## Tl2InAlTe4 in I-42m
r²SCAN+rVV10 results
tellurium release energy referenced to solid Te: 0.92 eV per Te atom
relative mass loss Δm/m0 for the first Te removal step: 17.9 %